DFT results

Within r2SCAN, Ta5Zn (P4/mmm) is found to have a DOS at the Fermi level (SOC included) of 0.91 per eV per atom and a cohesion energy calculated with SO coupling of 6.51 eV per atom. TaPt5Cu2 (I4/mmm) was studied in r2SCAN, where its DOS at the Fermi level (SOC included) equals 0.36 per eV per atom and its cohesion energy calculated with SO coupling equals 5.60 eV per atom. Within r2SCAN, CuLi₄RhSn₂ (No. 115) is found to have a DOS at the Fermi level (SOC included) of 0.34 per eV per atom. Ga₃Ir₄Y₂Zn (No. 115) was studied in r2SCAN, where its DOS at the Fermi level (SOC included) equals 0.42 per eV per atom. NpSb (No. 123) was studied in r2SCAN+rVV10, where its DOS at the Fermi level (SOC included) equals 0.58 per eV per atom. Within r2SCAN, C₂HfSe₂Zr₃ (No. 156) is found to have a DOS at the Fermi level (SOC included) of 0.17 per eV per atom. Within r2SCAN, AlPt₂Ti (No. 12) is found to have a DOS at the Fermi level (SOC included) of 0.37 per eV per atom and a cohesion energy calculated with SO coupling of 5.63 eV per atom. RhRu₅Ta₄ (No. 12) was studied in r2SCAN, where its DOS at the Fermi level (SOC included) equals 0.43 per eV per atom and its cohesion energy calculated with SO coupling equals 7.03 eV per atom. Within r2SCAN, CoPt6In (P4/mmm) is found to have a DOS at the Fermi level (SOC included) of 0.83 per eV per atom. CuTeSe (Pnma) was studied in r2SCAN+rVV10, where its DOS at the Fermi level (SOC included) equals 0.40 per eV per atom. GaLaPt₄ (No. 187) was studied in r2SCAN, where its DOS at the Fermi level (SOC included) equals 0.48 per eV per atom. Within r2SCAN, CoSbS2 (R-3m) is found to have a DOS at the Fermi level (SOC included) of 0.16 per eV per atom. Within r2SCAN, NiSi₂Yb (No. 63) is found to have a DOS at the Fermi level (SOC included) of 1.02 per eV per atom. Within r2SCAN, InSn₄Sr₂Zn₃ (No. 115) is found to have a DOS at the Fermi level (SOC included) of 0.17 per eV per atom. Au₃MnPd₁₂ (No. 123) was studied in r2SCAN, where its DOS at the Fermi level (SOC included) equals 0.97 per eV per atom. Ag₂Au₃In₂ (No. 12) was studied in r2SCAN, where its DOS at the Fermi level (SOC included) equals 0.29 per eV per atom. Within r2SCAN, PtSi (No. 63) is found to have a DOS at the Fermi level (SOC included) of 0.30 per eV per atom and a cohesion energy calculated with SO coupling of 5.49 eV per atom. EuThTe6 (Amm2) was studied in r2SCAN+rVV10, where its DOS at the Fermi level (SOC included) equals 0.61 per eV per atom. Mn2RhAu (Pmmm) was studied in r2SCAN, where its DOS at the Fermi level (SOC included) equals 0.13 per eV per atom. Within r2SCAN, CaY2Au4Al (R-3m) is found to have a DOS at the Fermi level (SOC included) of 0.47 per eV per atom. ScTaRuIr (F-43m) was studied in r2SCAN, where its DOS at the Fermi level (SOC included) equals 0.61 per eV per atom and its cohesion energy calculated with SO coupling equals 6.71 eV per atom. NiPd₂Pt₂Ti (No. 26) was studied in r2SCAN, where its DOS at the Fermi level (SOC included) equals 0.57 per eV per atom.